Calculated properties

Compound  Symmetry  Functional  Result
In1 Ti1 Zn1 Zr1  P4mm  PBEsol+DMFT  Sommerfeld coefficient 10.848 mJ/(mol K²)
Ni2Pt5Ge  Pbam  r2SCAN  E_above_hull 34 meV/atom; atomization energy per atom 5.40 eV per atom; electronic DOS g(EF) 0.42 per eV per atom; bare Sommerfeld coefficient 7.84 mJ/(mol K²); calculated density 17.03 g/cm^3; formation energy with SOC -0.184 eV per atom
La3AlGe3  Imm2  r2SCAN  E_above_hull 35 meV/atom; atomization energy per atom 4.71 eV per atom; electronic DOS g(EF) 0.46 per eV per atom; bare Sommerfeld coefficient 7.63 mJ/(mol K²); calculated density 6.10 g/cm^3
Mo1 P2  Cmc2_1  PBEsol+DMFT  Sommerfeld coefficient 1.425 mJ/(mol K²)
Al1 Fe14 Ge1  Cmmm  r2SCAN  E_above_hull 30 meV/atom; atomization energy per atom 4.60 eV per atom; electronic DOS g(EF) 0.53 per eV per atom; bare Sommerfeld coefficient 20.0 mJ/(mol K²); calculated density 7.66 g/cm^3
ordered MgTe0.75S0.25  Pmn2_1  r²SCAN+rVV10  CV at 50 K 16.0 J/(mol K); CV at 100 K 29.6 J/(mol K); CV at 200 K 42.2 J/(mol K); CV at 298 K 46.0 J/(mol K); CV at 600 K 48.8 J/(mol K); CV at 1000 K 49.6 J/(mol K)
Br3 Tc1  Pmmn  r²SCAN+rVV10  CV at 50 K 38.8 J/(mol K); CV at 100 K 69.6 J/(mol K); CV at 200 K 89.6 J/(mol K); CV at 298 K 94.8 J/(mol K); CV at 600 K 98.4 J/(mol K); CV at 1000 K 99.2 J/(mol K)
C1 Nb10 Si6  P-31m  r2SCAN  vibrational entropy S_vib at T = 50 K 17 J/(mol K); vibrational entropy S_vib at T = 100 K 94 J/(mol K); vibrational entropy S_vib at T = 200 K 265 J/(mol K); vibrational entropy S_vib at T = 298 K 401 J/(mol K); vibrational entropy S_vib at T = 600 K 675 J/(mol K); vibrational entropy S_vib at T = 1000 K 886 J/(mol K)